Q: What does DFT-r2SCAN give for SnHg6P4Cl6 (space group No. 198)?
A: The energy above the ground-state hull is 0.0 meV per atom, the cohesive energy per atom is 2.22 eV atom⁻¹, the ρ_calc is 6.42 g/cm^3 and the DFT+SOC formation energy is -0.614 eV atom⁻¹.

Q: What does DFT-r2SCAN give for Cs2ZnOsC6N6 (space group No. 225)?
A: The energy above the ground-state hull is 0.0 meV per atom, the cohesive energy per atom is 5.60 eV atom⁻¹, the ρ_calc is 3.76 g/cm^3 and the DFT+SOC formation energy is -0.258 eV atom⁻¹.

Q: What does r²SCAN+U+rVV10 give for ScCuTlCl6 (space group No. 5)?
A: The energy above the ground-state hull is 38 meV per atom, the ρ_calc is 3.59 g/cm^3 and the DFT+SOC formation energy is -1.545 eV atom⁻¹.

Q: What does r²SCAN+U+rVV10 give for MnGe2Br6 (space group C2/m)?
A: The energy above the ground-state hull is 12 meV per atom and the ρ_calc is 4.41 g/cm^3.

Q: What does DFT-r2SCAN give for MgNa2Cl4 (space group No. 55)?
A: The energy above the ground-state hull is 8 meV per atom, the cohesive energy per atom is 3.42 eV atom⁻¹ and the ρ_calc is 2.27 g/cm^3.

Task: estimate the r²SCAN+rVV10 result for NaCdPSe4 (space group I-4).
Answer: energy above the ground-state hull 81 meV per atom, cohesive energy per atom 2.93 eV atom⁻¹ and ρ_calc 3.85 g/cm^3

Task: estimate the r²SCAN+rVV10 result for ThPb3Na2Se6 (space group No. 12).
Answer: energy above the ground-state hull 11 meV per atom, cohesive energy per atom 4.05 eV atom⁻¹, ρ_calc 6.80 g/cm^3 and DFT+SOC formation energy -1.146 eV atom⁻¹

Task: estimate the r²SCAN+rVV10 result for C34H26F2N10O4Pd (space group No. 2).
Answer: energy above the ground-state hull 377 meV per atom, cohesive energy per atom 5.07 eV atom⁻¹ and ρ_calc 1.69 g/cm^3